First-principles data

Calculations on AgAlSe2 (P-4m2) with r2SCAN+rVV10 yield a density of 5.01 g/cm³, an energy above competing phases of 36 meV/atom and a cohesive energy of 3.75 eV/atom. Experimentally, AgAlSe2 (chalcopyrite, I-42d) has a density of 5.07 g/cm³ (X-ray).
With PBE+D3, we obtain for a two-dimensional (2D) nanosheet of rhombohedral Bi2SSeTe (R3m) (3 layers) (remark: doubtful) a surface electron affinity of 4.7 eV.
Calculations on rhombohedral Ba2AuO2Cl (R-3m) with HSE06 yield a calculated band gap of 3.5 eV.
Calculations on a neutral C interstitial in Hf4ZrN5 (R-3m) (30-atom cell, from the pure elements) with AM05 (remark: doubtful: it includes the strain energy of another functional's geometry) yield a defect formation energy of 4.7 eV.
With r2SCAN with spin-orbit coupling, we obtain for Na2TlBi (Pmmn) an inversion energy by r2SCAN (negative if inverted) of 1.03 eV.
Calculations on ZnSiN2 (P3m1) with PBE+D3(BJ) (remark: without LO-TO splitting) yield a top optical phonon of 1010 cm⁻¹.
Calculations on monoclinic KNiO2 (C2/c) with r2SCAN+U yield a largest atomic moment of 0.81 μB, a magnetisation of 0.00 T and a lead of parallel spins over the best other order of -1 meV per magnetic atom.
With r2SCAN+rVV10, we obtain for NaBaP (P63/mmc) (remark: without LO-TO splitting) a top optical phonon of 261 cm⁻¹.